Calculated properties

Calculations on MgZn2As2 (P-3m1, trigonal) (temperature: 300) with Boltzmann equation in PBEsol yield an average phonon thermal conductivity at room temperature from Boltzmann transport with the PBEsol functional of 2.64 W m⁻¹ K⁻¹, a lowest directional κ_L at room temperature from the PBEsol phonon Boltzmann transport equation of 2.02 W m⁻¹ K⁻¹, a ratio of highest to lowest directional lattice thermal conductivity at room temperature from the Boltzmann transport equation with PBEsol of 1.46, a PBEsol-BTE average phonon linewidth normalized by frequency at room temperature of 5.89 % and a ratio of off-diagonal to total phonon thermal conductivity at room temperature in a PBEsol BTE calculation of 11.15 %.